Simulation summary

formula & space group & case & experiment & method & result \\
\hline
LuBiS3 & R3c, rhombohedral & - & - & PET-MAD, harmonic (on a structure that the potential relaxed and DFT didn't) & upper-to-lower edge frequency ratio of the lowest phonon band gap (machine-learning potential, 1 if no gap) 1; MLIP zero-point energy E_ZPE 29.3 meV atom⁻¹; harmonic lattice entropy at 298 K from ML force field phonons 186.5 J/(mol K); harmonic vibrational heat capacity at T = 298 K using a machine-learning force field (MLFF) 117.5 J/(mol K) \\
CaGaSnH & P3m1, trigonal & - & - & GGA-PBEsol & entropy (298.15 K) 121.80 J/(mol K) \\
Ca4MnO6 & R-3c & element: Ca & - & harmonic phonons (r2SCAN, with PBE+U's Born charges) & first phonon band gap edge ratio from r2SCAN (upper/lower, 1 when there is no gap) 1; zero-point energy (ZPE) calculated with r2SCAN 61.9 meV atom⁻¹; r2SCAN vibrational entropy at 298 K 206 J/(mol K); Cv (r2SCAN, harmonic, T = 298 K) 218 J/(mol K); average vibrational frequency of Ca (r2SCAN) 229 cm⁻¹; r²SCAN average force constant of calcium 144 N/m \\
rock-salt LaS & Fm-3m, cubic & - & heat capacity 11.498 cal/(mol K) (298 K) & r2SCAN, quasi-harmonic to first order, at constant pressure, with the electrons' part, if any & heat capacity at constant pressure at room temperature (r2SCAN) 48.2 J/(mol K) \\